{"compound": "Li2PtIn", "space_group": "F-43m", "method": "DFT (PBEsol)", "volume of the unit cell [Å³]": 249.1, "number of formula units Z": 4, "volume per atom [Å³]": 15.57}
{"compound": "Te3Se", "space_group": "P3121", "method": "r²SCAN+rVV10", "volume of the unit cell (Z = 3) [Å³]": 391.8}
{"compound": "zirconium(IV) sulfide (ZrS2)", "space_group": "Cmc21", "method": "r²SCAN+D3(BJ)", "volume of the unit cell (12 atoms) [Å³]": 275.6, "volume per atom [Å³]": 22.97}
{"compound": "europium (Eu)", "space_group": "P63/mmc", "method": "SevenNet-l3i5 (machine-learned potential)", "volume of the unit cell [Å³]": 86.74, "number of atoms in the cell": 2}
{"compound": "CsCu3Cd2S4", "space_group": "I-4m2", "method": "HSE06 hybrid DFT", "volume of the unit cell (Z = 2) [Å³]": 440.2}
{"compound": "M-neodymium orthotantalate", "method": "r²SCAN0", "volume of the unit cell (Z = 4) [Å³]": 314.4}
{"compound": "Dy2O2IBr", "space_group": "Pmma", "method": "DFT (PBE)", "volume of the unit cell [Å³]": 309.7, "number of formula units Z": 2, "volume per atom [Å³]": 25.81}
{"compound": "lithium metaaluminate (LiAlO2)", "space_group": "P41212", "method": "DFT-LDA", "volume of the unit cell [Å³]": 160.6, "number of formula units Z": 4}